Calculated properties

r2SCAN meta-GGA predicts that amorphous WSi (atomic ratio W:Si = 62:38) (remark: a learned potential made the glass; this method failed its lab check) has a total thermal conductivity k (600 K) of 8.45 W/mK.

r2SCAN meta-GGA gives amorphous Mo54B40W6 (remark: a learned potential made the glass; this method failed its lab check) a total thermal conductivity k (600 K) of 10.4 W/mK.

r2SCAN meta-GGA gives amorphous ZrCu (atomic ratio Zr:Cu = 64:36) (remark: a learned potential made the glass; this method failed its lab check) a total thermal conductivity k (100 K) of 1.99 W/mK, a total thermal conductivity k (150 K) of 2.79 W/mK, a total thermal conductivity k (200 K) of 3.57 W/mK, a total thermal conductivity k (250 K) of 4.33 W/mK, a total thermal conductivity k (400 K) of 6.66 W/mK and a total thermal conductivity k (500 K) of 8.24 W/mK.

r2SCAN meta-GGA predicts that amorphous Cu57Y43 (remark: a learned potential made the glass; this method failed its lab check) has a total thermal conductivity k (100 K) of 1.97 W/mK, a total thermal conductivity k (150 K) of 2.78 W/mK, a total thermal conductivity k (200 K) of 3.55 W/mK, a total thermal conductivity k (250 K) of 4.32 W/mK, a total thermal conductivity k (400 K) of 6.62 W/mK and a total thermal conductivity k (500 K) of 8.17 W/mK.